{"compound": "La3BeTiTe3S4", "space_group": "No. 173", "method": "r²SCAN", "computed EP at the smallest direct gap [eV]": 0.01}
{"compound": "calcium manganate", "space_group": "No. 148", "method": "r2SCAN+U", "computed EP at the smallest direct gap [eV]": 0.11, "computed optical absorption edge minus bandgap [eV]": 0.04, "589 nm birefringence": 0.257, "n at 589 nm": 2.61}
{"compound": "GaSe", "space_group": "P-3m1", "method": "r²SCAN", "computed EP at the smallest direct gap [eV]": 2.66}
{"compound": "LiF", "space_group": "Fm-3m", "system": "gap: HSE06, wavelength: 589, thickness: 500", "method": "r2SCAN+rVV10", "computed EP at the smallest direct gap [eV]": 9.08}